DFT results

## SrRh6GeAs3 [P-6m2], neutral Ge-on-As antisite, 33-atom cell, from the pure elements
BEEF-vdW results
remark: doubtful: it includes the strain energy of another functional's geometry
formation energy: -0.08 eV

## LaNiGeN [P4/nmm], neutral La vacancy, 32-atom cell, from the pure elements
r²SCAN results
formation energy: 4.92 eV

## Ga₄Ti₂Y [I4/mmm], neutral vacancy on the Ti sublattice (VTi), Ti-rich
r²SCAN results
formation energy: 2.11 eV

## Nb₅S₂ [P1̄], neutral vacancy on the Nb sublattice (VNb) (13-fold site), 28-atom supercell, Nb-rich conditions
GGA-PBEsol results
formation energy: 1.71 eV